Q: What does MACE-MPA-0+D3(BJ) (machine-learned potential) give for Gd2OSe2 [Pnma]?
A: The cell volume is 436.5 Å³, the number of formula units Z is 4 and the volume per atom is 21.82 Å³.

Q: What does PBEsol give for LaSn2 [Cmmm]?
A: The cell volume is 333.6 Å³, the number of atoms in the cell is 12 and the volume per atom is 27.80 Å³.

Task: estimate the r2SCAN result for Rh5ZnGa6 [Immm].
Answer: cell volume (Z = 2) 333.8 Å³ and volume per atom 13.91 Å³

Task: estimate the r2SCAN result for MgPdCu [Amm2].
Answer: cell volume 2226 Å³ and number of atoms in the cell 156